First-principles data

CsRbGeS₃ (space group C2/m) by r²SCAN+rVV10 → energy separation between the two highest valence bands 0.00 eV
MgGeP₂(001) [I4̄2d] covered by InGaAs₂(001) [P4̄m2] [zincblende (100)] by r²SCAN+rVV10 → min. cross-interface atomic distance 2.38 Å